Calculations on electron self-trapping in triclinic C16H12N2O8 (P-1) with r²SCAN+rVV10 (remark: the carrier may be free) yield a stabilisation energy of the self-trapped state of 0.18 eV, an energy level below the conduction band minimum of 0.44 eV and a distortion energy E_dist of 0.26 eV. Calculations on a self-trapped hole (STH) in rhombohedral InAlAs2 (R3m) with r²SCAN+rVV10 (remark: no self-trapped carrier was found) yield a stabilisation energy of the self-trapped state of 0.00 eV. Calculations on a self-trapped hole in Ba2Nb2O7 (Cmc21) with r2SCAN meta-GGA yield a stabilisation energy of the self-trapped state of 0.69 eV, an E_t − E_v of 1.92 eV and a distortion energy E_dist of 1.23 eV. With r²SCAN+rVV10, we obtain for electron self-trapping in rhombohedral Cd4Te3Se (R3m) (remark: no self-trapped carrier was found) a stabilisation energy of the self-trapped state of 0.00 eV. With r²SCAN+rVV10, we obtain for electron self-trapping in monoclinic ZrMo2O8 (C2/m) a stabilisation energy of the self-trapped state of 0.34 eV, an energy level below the conduction band minimum of 1.34 eV and a distortion energy E_dist of 1.00 eV.